Computed values

optB88-vdW run on WS2, sheet, two layers, turned 180°, S over a hollow finished: interlayer binding energy E_b of the two sheets = 0.391 J m-2
PET-OMAD-S+D3(BJ) (machine-learned potential) run on SnZnSe2, sheet, two layers, turned 180°, Se over Se finished: interlayer binding energy E_b of the two sheets = 0.360 J m-2